DFT-r2SCAN run on indium arsenate (I4₁/amd, #141) finished: E_form = -1.6 eV/atom [experiment: InAsO4 (phase not stated): formation enthalpy -233.8 kcal/mol, or -1.69 eV/atom (298 K)]
DFT-r2SCAN run on ordered Si₁.₅Ge₀.₅C₃ (Cm, #8), +2.4% uniaxial strain along [100] finished: cell length a = 10.40 Å, lattice constant b = 3.012 Å, cell length c = 7.438 Å, crystal density = 3.777 g/cm3, mean nearest-neighbour (NN) spacing = 1.733 Å, shortest Si nearest-neighbour distance = 1.877 Å
DFT-r2SCAN run on LaIn₇ (Fm3̄m, #225) finished: 5d orbital population per La atom (occupied states) = 2.5, mean energy of the filled lanthanum 5d states measured from the Fermi level = -2.15 eV, 4f orbital population per La atom (occupied states) = 0.1, mean energy of the filled lanthanum 4f states measured from the Fermi level = -1.04 eV, 5s orbital population per In atom (occupied states) = 1.3, mean energy of the filled indium 5s states measured from the Fermi level = -4.72 eV
DFT-r2SCAN run on ordered Ba₀.₁₂₅Sr₀.₃₇₅Ca₀.₅ (Pmn2₁, #31) finished: cohesive energy = 1.94 eV/atom, crystal density = 2.29 g/cm3
DFT-r2SCAN run on RbY₃F₁₀ (Fm3̄m, #225) finished: electron effective mass m_n* (density of states) = 1.3 m_e, N_c at room temperature = 3.6e+19 cm⁻³, ΔE to next CB = 0.80 eV, hole eff. mass = 20 m_e, hole DOS mass m_dh = 23 m_e, effective DOS N_v (T = 300 K) = 2.7e+21 cm⁻³
DFT-HSE06 run on ZrSeS (P3m1, #156) finished: computed minimum direct energy gap = 2.05 eV
DFT-r2SCAN run on ordered MnCoPdGa₀.₅Al₀.₅ (P4̄m2, #115) finished: Bader partial charge averaged over Mn sites = 0.70 e, Bader partial charge averaged over Co sites = -0.41 e, Bader partial charge averaged over Pd sites = -1.32 e, Bader partial charge averaged over Ga sites = 0.32 e, Bader partial charge averaged over Al sites = 1.75 e
r2SCAN+rVV10 run on Tl₂BeGeTe₄ (I4̄2m, #121) finished: bulk modulus = 30 GPa
DFT-r2SCAN run on Sc₄PdZn₃ (P4/mmm, #123) finished: Drude plasma energy ħΩ_p = 4.38 eV, rms Fermi velocity ⟨v_F²⟩^(1/2) = 4.42 ×10⁵ m/s, ρλ = 12.1 ×10⁻¹⁶ Ω m², smallest principal plasma frequency = 3.95 eV, ω_p,max = 4.59 eV, electrical resistivity times electron mean free path (ρ·λ) for transport along the best axis = 11.1 ×10⁻¹⁶ Ω m²
DFT-r2SCAN run on ZrTa2B4 (Immm) finished: size of the Ta NMR quadrupolar coupling C_Q = 789 MHz, frequency of the uppermost Ta NQR line = 167 MHz
DFT-r2SCAN run on FeAsP (Pmn2₁, #31) finished: electron mass parallel to the b-axis = 0.96 m_e, electron effective mass along [100] = 1.1 m_e, electron mass parallel to the c-axis = 2.9 m_e
DFT-r2SCAN run on amorphous silicon magnesium strontium oxynitride (Mg/(Si+Mg+Sr) = 0.37, Sr/(Si+Mg+Sr) = 0.24, N/(N+O) = 0.21) (remark: a learned potential made the glass) finished: formation energy per atom (ΔE_f) = -2.609 eV/atom
DFT-r2SCAN run on ordered NaLiSe₀.₅S₀.₅ (P4mm, #99) finished: 4p orbital population per Se atom (occupied states) = 5.4, occupied Se 4p band center relative to the valence band maximum = -1.19 eV, 3p orbital population per S atom (occupied states) = 5.4, occupied S 3p band center relative to the valence band maximum = -1.38 eV
DFT-r2SCAN run on YRhGa (Pnma) finished: F_vib including zero-point energy at 50 K = 24 meV atom⁻¹, F_vib including zero-point energy at 100 K = 20 meV atom⁻¹, F_vib including zero-point energy at 200 K = -3 meV atom⁻¹, F_vib including zero-point energy at 298 K = -37 meV atom⁻¹, F_vib including zero-point energy at 600 K = -186 meV atom⁻¹, F_vib including zero-point energy at 1000 K = -442 meV atom⁻¹
TASK run on Ga₂GeSe (I4̄2d, #122) finished: effective mass of electrons = 0.08 m_e
r2SCAN+rVV10 run on Ag₂HgSnTe₃S (Cm, #8) finished: main component V_zz of the EFG tensor at Ag = -6.54 ×10²¹ V/m², (V_xx − V_yy)/V_zz at the Ag site = 0.64, main component V_zz of the EFG tensor at Sn = 1.80 ×10²¹ V/m², (V_xx − V_yy)/V_zz at the Sn site = 0.90, main component V_zz of the EFG tensor at S = 10.6 ×10²¹ V/m², (V_xx − V_yy)/V_zz at the S site = 0.26
HSE06 + spin-orbit coupling run on C₁₆H₆O₈Pb₂ (C2/m, #12), n-type carriers finished: Seebeck coefficient S at room temperature and doping concentration 1e+18 cm⁻³ = -547 uV/K, Seebeck coefficient S at room temperature and doping concentration 1e+19 cm⁻³ = -349 uV/K, Seebeck coefficient S at room temperature and doping concentration 1e+20 cm⁻³ = -154 uV/K, Seebeck coefficient S at room temperature and doping concentration 1e+21 cm⁻³ = -43 uV/K
HSE06 + spin-orbit coupling run on Ba6SrZr(BO3)6 (R-3), electrons (remark: The electrons are so heavy that they may hop rather than move in bands, which the calculation assumes) finished: Seebeck coefficient S at room temperature and doping concentration 1e+18 cm⁻³ = -748 uV/K, Seebeck coefficient S at room temperature and doping concentration 1e+19 cm⁻³ = -550 uV/K, Seebeck coefficient S at room temperature and doping concentration 1e+20 cm⁻³ = -353 uV/K, Seebeck coefficient S at room temperature and doping concentration 1e+21 cm⁻³ = -163 uV/K
DFT-HSE06 run on Gd₂NiRu₃ (R3̄m, #166) finished: computed energy band gap = 0.0 eV
DFT-r2SCAN run on Ca₂Zn₅Si₃ (P4̄m2, #115) finished: bandwidth of hyperbolic dispersion = 0.00 eV, mean interband ε″ (800–2500 nm) = 25
DFT-HSE06 run on Ru₄NiGe₅ (C2/m, #12) finished: computed energy band gap = 0.0 eV
DFT-r2SCAN run on Sr₂In₃ (Cmce, #64) finished: electronic density of states at the Fermi level N(E_F) = 0.50 per eV per atom
DFT-r2SCAN run on YRh₄Ga₃ (R3̄m, #166) finished: PDOS(E_F) of yttrium 4d orbitals per eV per atom of Y = 0.21, PDOS(E_F) of rhodium 4d orbitals per eV per atom of Rh = 0.25, PDOS(E_F) of gallium 4s orbitals per eV per atom of Ga = 0.014, PDOS(E_F) of gallium 4p orbitals per eV per atom of Ga = 0.17
DFT-r2SCAN run on Ca₂Pd₃PtAl₄ (P4̄m2, #115) finished: atomic volume = 19 Å3/atom